| formula | space group | theory | result |
|---|---|---|---|
| Rb2CdCl2Br2 | I4/mmm, #139 | WC | lowest optical phonon frequency at Γ (imaginary shown as negative) 32.93 cm⁻¹ |
| Al5GaPAs2Sb3 | Cm, #8 | SG4 | atomic volume 25.2 Å^3/atom |